First-principles data

tetragonal Cu6MgGe2 in No. 123
functional: r2SCAN meta-GGA
L* (CIELAB colour): 80
CIELAB red-green coordinate a*: 1
CIE 1976 b* coordinate: 1
CIELAB chroma C*: 1

orthorhombic SrSnO3(010) with a tetragonal BaTiO3(100) overlayer
functional: r²SCAN+rVV10
separation work: 2.97 J m⁻²
shortest film–substrate distance: 1.92 angstrom
interface dipole barrier: 2.54 eV

rhombohedral PtMgY2O6 in No. 146
functional: r2SCAN meta-GGA
calculated minimum direct band gap: 2.74 eV
calculated electronic band gap Eg with SOC included: 2.72 eV

SrO4 in C2/c
functional: MACE-MPA-0 (machine-learned potential)
remark: doubtful: it relaxed to a cell whose proportions differ from the given one's by over 8%
E_f: -1.3 eV per atom

monoclinic barium hexahydroxostannate in No. 14
functional: r²SCAN shifted to the HSE06 gap
E_onset (direct absorption, α = 1/μm): 5.99 eV
calculated absorption edge offset above Eg: 0.34 eV
E_onset (direct absorption, α = 10/μm): 6.75 eV
absorption coefficient at 589 nm from direct transitions: 0.00 per μm
ideal solar conversion efficiency of a 0.5 micron thick PV cell without phonon-assisted absorption: 0.0 %

tetragonal indium bismuthide in No. 129, -3.6% equibiaxial strain in (100)
functional: r2SCAN meta-GGA
c: 5.120 angstrom
mass per unit volume: 8.851 g/cm3
average distance from each atom to its closest neighbor: 3.061 angstrom
d_min(Bi–first shell): 3.061 angstrom
maximum first-shell bond length around bismuth: 3.098 angstrom
out-of-plane strain normal to (100): 3.677 %
measured: unstrained InBi (PH4I type (B10), P4/nmm): a = 5, c = 4.77 Å

Ag3InGa2Se6 in I-4
functional: r²SCAN+rVV10
E_f: -0.5 eV per atom

tetragonal CdPb2O3 in No. 139
functional: r2SCAN meta-GGA
mass per unit volume: 9.239 g/cm3
average distance from each atom to its closest neighbor: 2.282 angstrom
lattice constant a: 3.559 angstrom
c: 16.31 angstrom
avg. NN distance at the Pb site (6 neighbors): 2.670 angstrom

triclinic Ti8SbSi15O47F in No. 1
functional: r²SCANh
E_f: -3.1 eV per atom

tetragonal NiLuBC in No. 129
functional: r2SCAN meta-GGA
cell volume per atom: 11 Å^3/atom

monoclinic Fe2Se3S in No. 6, temperature: 600 K
functional: r2SCAN meta-GGA
lattice thermal conductivity: 11 W/m-K
lattice thermal conductivity without isotope scattering: 12 W/m-K
lattice thermal conductivity at a grain size of 100 nm: 8.1 W/m-K
lattice thermal diffusivity (D_lat): 4.3 mm²/s
ρc_v: 2.56 MJ/(m³ K)
anharmonic phonon line width in % of frequency (heat-capacity-weighted average): 0.63

MgZn3S4 in P3m1, on the lattice of MgCd3S4
functional: DFT-LDA
remark: without LO-TO splitting
top zone-centre optical mode: 312 cm^-1

tetragonal AlPd5Te in No. 123
functional: r2SCAN meta-GGA
shear modulus of elasticity: 44.7 GPa
Young's modulus: 121 GPa
Poisson ratio: 0.36
mass per unit volume: 9.75 g/cm3
bulk modulus under hydrostatic loading: 141 GPa
elastic anisotropy (universal index): 0.92

monoclinic WNb2S6 in No. 12
functional: r²SCAN+rVV10
W 5d projected DOS at the Fermi level (states/eV per W atom): 0.77
Nb 4d projected DOS at the Fermi level (states/eV per Nb atom): 0.51
S 3p projected DOS at the Fermi level (states/eV per S atom): 0.19

triclinic hafnium titanate in No. 2, temperature: 300 K
functional: r2SCAN meta-GGA
third-order anharmonic force in classically sampled thermal configurations as a percent of the harmonic force: 13
percent 4-phonon contribution to τ⁻¹ of heat-carrying phonons: 4
wave-like tunneling share of κL in percent: 8

MgMnTi2O6 in R3
functional: r²SCAN+U and HSE06
max. longitudinal piezo coefficient e: 0.23 C/m2
maximum d33 over all directions: 1.0 pC/N
highest piezoelectric d constant for shear deformation: 1.4 pC/N
magnitude of the hydrostatic piezoelectric coefficient dh: 0.7 pC/N
largest longitudinal open-circuit electric field per unit uniaxial stress: 8.0 mV m/N
max. thickness-mode k²: 0.2 %

orthorhombic CeTeI in No. 59
functional: r²SCAN+rVV10
electron effective mass m* (in-plane): 14 m_0
m*_DOS (electrons): 17 m_0
CB effective density of states at 300 K: 1.8e+21 cm⁻³
energy of the next same-spin conduction band above the lowest conduction band: 0.00 eV
mdh*: 32 m_0
valence-band effective DOS at 300 K: 4.5e+21 cm⁻³

hexagonal GaPtMn
functional: optB86b-vdW
E_f: -0.4 eV per atom

junction between Al0.375In0.625As and In0.4375Ga0.5625As0.5Sb0.5, coherently strained to (001)-oriented InP
functional: HSE06 with spin–orbit coupling
CBO (second layer relative to the first layer): -0.0370 eV
VBO (first layer relative to the second layer): -0.692 eV
calculated band gap of the first layer: 1.15 eV
calculated band gap of the second layer: 0.420 eV

monoclinic Ba2LiAsO in No. 11
functional: r²SCAN+rVV10
average volume of lithium atoms by Bader partitioning: 3.6 Å³
average volume of barium atoms by Bader partitioning: 28.0 Å³
average volume of arsenic atoms by Bader partitioning: 45.1 Å³
average volume of oxygen atoms by Bader partitioning: 18.7 Å³

CsCl-type MgLa
functional: GGA-PBEsol
K0: 37 GPa

hexagonal Al3MnLa3Ge2 in No. 189
functional: r2SCAN meta-GGA
plasma frequency: 1.75 eV
Fermi velocity vF (rms): 2.47 ×10⁵ m/s
product of electrical resistivity ρ and carrier mean free path λ: 42.6 ×10⁻¹⁶ Ω m²
ωp,min: 1.70 eV
maximum Drude plasma frequency: 1.86 eV
resistivity × MFP along the best axis: 38.8 ×10⁻¹⁶ Ω m²

monoclinic ScYLi2Se3S in No. 6
functional: r2SCAN meta-GGA
average distance from Se to its 6 nearest neighbors: 2.778 angstrom
average distance from S to its 6 nearest neighbors: 2.750 angstrom

monoclinic Ga2Ca3Ge4 in No. 12
functional: r2SCAN meta-GGA
elastic constant C44: 25.7 GPa
elastic constant C55: 36.1 GPa
elastic constant C66: 38.7 GPa
elastic constant C15: 1.1 GPa
elastic constant C25: -8.8 GPa
elastic constant C35: -5.4 GPa

monoclinic Ga2ZnAg2Mg in No. 11
functional: r2SCAN meta-GGA
D(EF): 0.24 per eV per atom

rhombohedral In3Sr2Ba2 in No. 166
functional: r2SCAN meta-GGA
shear modulus of elasticity: 12.5 GPa
Young's modulus: 31.1 GPa
Poisson ratio: 0.24
mass per unit volume: 4.62 g/cm3
bulk modulus under hydrostatic loading: 19.8 GPa
elastic anisotropy (universal index): 0.09

C12H12N2O16Yb2 in P-1
functional: HSE06 hybrid DFT
calculated bandgap: 4.2 eV

Mg3PdAl3Sn2 in P-62m
functional: r2SCAN meta-GGA
4d orbital population per Pd atom (occupied states): 9.4
occupied Pd 4d band center relative to the Fermi level: -4.31 eV
3p orbital population per Al atom (occupied states): 2.5
occupied Al 3p band center relative to the Fermi level: -3.75 eV
5s orbital population per Sn atom (occupied states): 1.5
occupied Sn 5s band center relative to the Fermi level: -7.77 eV

Nd2Mn3Cu9P7 in P-6
functional: r2SCAN meta-GGA
remark: metallic, and in good metals electrons carry most of the heat
Pugh's ratio B/G: 1.96
longitudinal wave velocity: 5.37 km/s
vt: 2.96 km/s
Debye velocity: 3.30 km/s
Debye temperature: 402 K
lower limit of lattice thermal conductivity: 1.1 W/m-K

cubic Ru2Ga2Cu3CaO12 in No. 201
functional: r2SCAN meta-GGA
cell volume per atom: 10 Å^3/atom

tetragonal VFeSbO6 in No. 102
functional: r²SCANh
calculated bandgap: 2.4 eV

BiCu3O2(SeO3)2I in Pmmn
functional: r²SCAN+rVV10
bismuth phonon band centre: 97 cm^-1
copper phonon band centre: 198 cm^-1
selenium phonon band centre: 256 cm^-1
iodine phonon band centre: 72 cm^-1
oxygen phonon band centre: 430 cm^-1